Simulation summary

Task: estimate the r²SCAN+rVV10 result for Cs4PdPtC4 (space group P-3m1).
Answer: total magnetization 0.00 μB per formula unit

Task: estimate the r²SCAN result for GeB3 (space group Imma).
Answer: total magnetization 0.00 μB per formula unit